| Crystal | Space group | System | Functional | Result |
|---|---|---|---|---|
| rhombohedral ZnMn₃O₇ | R3̄ | at T = 600 K | r²SCAN+U | frequency ω at which the normalized cumulative κL reaches 50% 82 cm^-1; frequency ω at which the normalized cumulative κL reaches 90% 201 cm^-1 |
| orthorhombic SrMg₂Ag | Cmcm | - | DFT-r2SCAN | ωp 4.47 eV; RMS Fermi velocity 6.22 ×10⁵ m/s; product of resistivity and mean free path 16.9 ×10⁻¹⁶ Ω m²; minimum plasma frequency 3.60 eV; maximum plasma energy ħω_p 4.87 eV; resistivity–mean free path product along the best axis 13.9 ×10⁻¹⁶ Ω m² |
| CsBr(110) on an InGaO₃(0001) substrate, coincidence cell 2 | - | - | r²SCAN+rVV10 | work of separation 0.345 J/m²; shortest distance across the interface 2.45 Å; interface dipole -1.55 eV |
| Ta4C2AsP | P-6m2 | - | DFT-r2SCAN | elastic stiffness C11 387 GPa; elastic stiffness C12 129 GPa; elastic stiffness C13 183 GPa; elastic stiffness C33 426 GPa; elastic stiffness C44 193 GPa |
| ZnWO₄(010) on a Cs₂P₃(001) substrate | - | - | r²SCAN+rVV10 with HSE06 band edges | valence band offset (ZnWO₄ relative to Cs₂P₃) -3.92 eV; conduction band offset (ZnWO₄ relative to Cs₂P₃) -0.962 eV |
| monoclinic Br | P2₁/c | - | G0W0+BSE | lowest direct exciton binding energy 0.431 eV |
| monoclinic HfSnGe₂O₈ | C2/m | - | MACE-MPA-0 (machine-learned potential) | formation energy per atom -2.21 eV per atom |
| MgZnTe2 | I-42d | - | DFT-r2SCAN | softest optical mode frequency at q = 0 (negative if unstable) 57.35 cm^-1; direction-averaged lattice contribution to the thermal conductivity at 300 K 12.36 W m-1 K-1; κL perpendicular to c at 300 K 12.10 W m-1 K-1; c-axis phonon thermal conductivity κph at T = 300 K 12.87 W m-1 K-1; Tr(κL)/3 at 300 K with zero isotopic mass variance 12.75 W m-1 K-1 |